DFT results

Ba2Eu2BiAsO (I4mm), 151Eu Mössbauer resonance by r2SCAN+rVV10 → isomeric shift of Eu referred to EuF3 -9.1 mm/s, nuclear quadrupole coupling constant of europium -27.39 mm/s, Eu-site Vzz -21.8 ×10²¹ V/m², Eu quadrupolar asymmetry parameter ηQ 0.01
EuPSe3 (P21/c), 151Eu Mössbauer resonance by r2SCAN+rVV10 → isomeric shift of Eu referred to EuF3 -12.8 mm/s, nuclear quadrupole coupling constant of europium -5.12 mm/s, Eu-site Vzz -4.07 ×10²¹ V/m², Eu quadrupolar asymmetry parameter ηQ 0.70
Eu3AlVS7 (P63), 151Eu Mössbauer resonance by DFT (r2SCAN) → isomeric shift of Eu referred to EuF3 -5.9 mm/s